DFT results

| Crystal | Symmetry | Case | Functional | Result |
|---|---|---|---|---|
| Li2NiPt6Ga3 | I4/mmm | double counting: fixed, bands: r2scan, kelvin: 600 | r²SCAN+DMFT at 600 K with a fixed double counting | magnetic-ion character at the poorer band edge in DMFT, set to 0 if gapless or if a wide band determines the gap 0.00 % |
| tetragonal Al5RuHf | P4/mmm, tetragonal | - | r²SCAN | ωp 5.27 eV; Fermi-surface rms average of vF 7.09 ×10⁵ m/s; interconnect figure of merit ρλ 13.1 ×10⁻¹⁶ Ω m²; minimum plasma frequency 4.93 eV; largest principal value of ωp 5.43 eV; resistivity scaling figure of merit ρλ for the best axis 12.2 ×10⁻¹⁶ Ω m² |
| AlxGa1−xP (x = 0.1875)/AlAs heterojunction, (001) orientation, at the in-plane lattice constant of GaAs0.25P0.75 | - | - | HSE06 with spin–orbit coupling | conduction band step from Al0.1875Ga0.8125P to AlAs -0.288 eV; valence band step from AlAs to Al0.1875Ga0.8125P -0.140 eV; calculated Eg(Al0.1875Ga0.8125P) 2.14 eV; calculated Eg(AlAs) 1.71 eV |
| monoclinic TlBeCl3 | C2/m, monoclinic | - | r²SCAN | CBM effective mass 0.55 m_0 |
| monoclinic Sn2RhLa | C2/m, monoclinic | substitutional Ba on the La site (14-fold site), 1 of 8 replaced | vdW-DF-cx | electronic DOS in a window of about ±0.4 eV centered on the Fermi energy 0.539 states/eV per atom |
| Rb2Bi2(SeO3)3F2 | Cm | - | r²SCAN | vib. free energy (50 K) 52 meV atom⁻¹; vib. free energy (100 K) 48 meV atom⁻¹; vib. free energy (200 K) 32 meV atom⁻¹; vib. free energy (298 K) 6 meV atom⁻¹; vib. free energy (600 K) -110 meV atom⁻¹; vib. free energy (1000 K) -321 meV atom⁻¹ |
| orthorhombic Ga3Ag2Mg3 | Cmcm, orthorhombic | - | r²SCAN | hyperbolic bandwidth 0.00 eV; mean imaginary dielectric constant ε₂ due to interband transitions at wavelengths of 800 to 2500 nm 56 |
| rhombohedral Sr6BiAlB6O18 | R-3, rhombohedral | - | r²SCAN | maximum phonon wavenumber 1378 cm^-1; frequency of the highest longitudinal optical (LO) mode at the Γ point 1354 cm^-1; mean vibrational frequency 473 cm^-1; Debye temp. (from avg. phonon frequency) 907 K; max. phononic bandgap width 245 cm^-1; zero-point vibrational energy (ZPVE) 87.9 meV atom⁻¹ |
| hexagonal YN | P63/mmc, hexagonal | at T = 300 K | r²SCAN | intragrain lattice thermal conductivity along a for a grain size of 100 nm 14 W/m-K; single-grain lattice thermal conductivity κl (b axis, 100 nm grain) 14 W/m-K; lattice thermal conductivity κL of an individual 100 nm crystallite along the c axis 34 W/m-K |
| monoclinic Sm3PrS6 | P21/m, monoclinic | - | r²SCAN+rVV10 | hole mass along an axis tilted 2° from [10−1] 0.36 m_0; mh* along b 1.4 m_0; hole mass along an axis tilted 4° from [101] 1.9 m_0 |
| orthorhombic Nb3NaO8 | Pmmn, orthorhombic | - | r²SCAN | static dielectric constant 16.5 |
| Rb4Ac3InO8 | R-3m | - | r²SCAN | energy above the hull (EAH) 79 meV atom⁻¹; cohesive energy 4.83 eV/atom; crystallographic density Dx 6.59 g/cm3; formation energy with SOC -2.416 eV/atom |